Simulation summary

Within HSE06 + spin-orbit coupling, conduction-band electrons in TiGeTe6 (space group #12) is found to have a Seebeck coefficient (1e+18 cm⁻³ doping, 600 K) of -329 uV/K, a Seebeck coefficient (1e+19 cm⁻³ doping, 600 K) of -395 uV/K, a Seebeck coefficient (1e+20 cm⁻³ doping, 600 K) of -218 uV/K and a Seebeck coefficient (1e+21 cm⁻³ doping, 600 K) of -53 uV/K.

V6RuPd (space group Pm-3) was studied in SevenNet-0 (machine-learned potential), where its bulk modulus equals 201 GPa.

copper antimony ditelluride (space group #62) was studied in r²SCAN, where its enthalpy of formation equals -0.10 eV atom⁻¹.

Within r²SCAN, AgNiTi4 (space group #65) (fixed Ti4PdAg cell) is found to have a theoretical band gap of 0.00 eV.

Within r2SCAN+rVV10 with HSE06 band edges, I-42m Cu2ZnGeS4(110) on Fd-3m La2Hf2O7(110) is found to have a VBO (Cu2ZnGeS4 − La2Hf2O7) of 1.57 eV and a CBO (Cu2ZnGeS4 − La2Hf2O7) of -2.67 eV.

Within r2SCAN+rVV10, MgS (space group P63/m) is found to have an energy above the convex hull of 151 meV per atom, a cohesive energy of 3.99 eV atom⁻¹ and a calculated density of 1.72 g/cm^3. As measured, MgS (Fm-3m) has a cohesive energy of 3.83 eV per atom (heats of formation). As measured, MgS (cubic, Fm-3m) has a density of 2.68 g/cm³ (298 K).

Within HSE06 + spin-orbit coupling, holes in γ-Y2Si2O7 (space group P21/c) is found to have a peak thermoelectric power factor per relaxation time at 300 K of 11 ×10¹⁰ W/(m K² s), a peak thermoelectric power factor per relaxation time at 600 K of 18 ×10¹⁰ W/(m K² s) and a peak thermoelectric power factor per relaxation time at 900 K of 20 ×10¹⁰ W/(m K² s).

PbRb2I2F2 (space group #139) was studied in r2SCAN+rVV10 shifted to the HSE06 gap, where its ordinary refractive index at 589 nm equals 1.84 and its n (E ∥ c, λ = 589 nm) equals 2.22.